DFT (r2SCAN) predicts that FeSc2GeC [P4/mmm] has a nearest-neighbour Fe–C distance of 1.89 Å, a nearest-neighbour Sc–C distance of 2.26 Å and a nearest-neighbour Sc–Ge distance of 2.95 Å. r²SCAN+rVV10 gives C18H16ClN2OP [P-1] a nearest-neighbour H–N distance of 1.02 Å, a nearest-neighbour C–H distance of 1.08 Å, a nearest-neighbour C–N distance of 1.33 Å, a NN C–C separation of 1.38 Å, a nearest-neighbour P–O distance of 1.50 Å and a nearest-neighbour C–Cl distance of 1.73 Å. DFT (r2SCAN) gives PuNa2KO5 [Immm] a nearest-neighbour Pu–O distance of 1.92 Å, a nearest-neighbour Na–O distance of 2.29 Å and a nearest-neighbour K–O distance of 2.96 Å. r²SCAN+rVV10 predicts that Sr3Ba2As3 [P63/mcm] has a nearest-neighbour Sr–As distance of 3.12 Å and a nearest-neighbour Ba–As distance of 3.41 Å. r²SCAN+U gives MnTe6O13 [R-3] a nearest-neighbour Te–O distance of 1.86 Å and a nearest-neighbour Mn–O distance of 2.13 Å. DFT (r2SCAN) gives Cu2ScYSi2 [P-3m1] a nearest-neighbour Cu–Si distance of 2.36 Å, a nearest-neighbour Sc–Cu distance of 2.82 Å and a nearest-neighbour Y–Si distance of 3.03 Å. r²SCAN+rVV10 gives Rh2Te2BrCl [Cm] a nearest-neighbour Rh–Cl distance of 2.54 Å, a nearest-neighbour Rh–Te distance of 2.56 Å and a nearest-neighbour Rh–Br distance of 2.62 Å. DFT (r2SCAN) gives Al5Mg12Ba2 [R-3m] a NN Al–Al separation of 2.72 Å, a nearest-neighbour Mg–Al distance of 2.93 Å and a nearest-neighbour Ba–Al distance of 3.52 Å. DFT (r2SCAN) gives ZrInCuSe3 [P21/m] a nearest-neighbour Cu–Se distance of 2.43 Å, a nearest-neighbour Zr–Se distance of 2.63 Å and a nearest-neighbour In–Se distance of 3.23 Å. r²SCAN+rVV10 predicts that Y5Sb4 [P63/mcm] has a nearest-neighbour Y–Sb distance of 3.00 Å and a NN Y–Y separation of 3.23 Å. r²SCAN+U predicts that IrCrO4 [Cmmm] has a nearest-neighbour Ir–O distance of 1.93 Å and a nearest-neighbour Cr–O distance of 1.94 Å. r²SCAN+rVV10 predicts that Bi2Sb2Te3 [R-3m] has a NN Bi–Bi separation of 3.03 Å and a nearest-neighbour Sb–Te distance of 3.03 Å.